First-principles data

## SrPdAuSi2 in F222
PET-OMat-S (machine-learned potential) results
cell volume V (Z = 4): 388.9 Å³

## LiTl4Br3I2 in C2/m
hybrid DFT (HSE06) results
cell volume V (Z = 2): 781.1 Å³

## CdTe
SevenNet-0 (machine-learned potential) results
cell volume V: 291.4 Å³
number of formula units Z: 4

## Ru3CuAl4 in Pmmm
DFT (PBEsol) results
cell volume V: 105.3 Å³
number of atoms in the cell: 8

## AgHC2O2 in P21/c
r²SCAN+rVV10 results
cell volume V (Z = 8): 514.6 Å³

## Ti3InN4 in Pm-3m
DFT (r2SCAN) results
cell volume V: 82.84 Å³
number of formula units Z: 1
volume per atom: 10.36 Å³

## NbCo2Pt in P4/mmm
SevenNet-0 (machine-learned potential) results
cell volume V: 54.45 Å³
number of formula units Z: 1
volume per atom: 13.61 Å³

## RbBa2P5O15 in Pc
revPBE+D3 results
cell volume V: 705.2 Å³
number of formula units Z: 2
volume per atom: 15.33 Å³

## Y3Ir2CuAl3 in P-62m
r²SCAN+rVV10 results
cell volume V: 168.2 Å³
number of formula units Z: 1
volume per atom: 18.69 Å³

## Ba3TiAl2O9 in P-3m1
DFT (r2SCAN) results
cell volume V (15 atoms): 183.8 Å³
volume per atom: 12.25 Å³

## TlCeS2Cl in P21/m
r²SCAN+rVV10 results
cell volume V: 291.6 Å³
number of atoms in the cell: 10

## Cd3Pt(OH)6F2 in C2/m
r²SCAN+rVV10 results
cell volume V (36 atoms): 446.0 Å³

## Cu3NbSe4 in I-42m
DFT (r2SCAN) results
cell volume V (Z = 2): 348.7 Å³

## CaMgZr2N4 in I-4m2
DFT (r2SCAN) results
cell volume V: 197.6 Å³
number of atoms in the cell: 16

## Ir2CuZn in P4mm
optB88-vdW results
cell volume V (Z = 1): 55.98 Å³
volume per atom: 13.99 Å³

## Ag2HgSiSTe3 in Cm
DFT (r2SCAN) results
cell volume V (Z = 2): 469.7 Å³
volume per atom: 29.36 Å³